- TiAu₂Al in P4/mmm: PBEsol+SOC total spin moment 0.96 μB per formula unit
- Sr₂FeTaO₆ in P2₁/c: r²SCAN total spin moment 0.00 μB/formula unit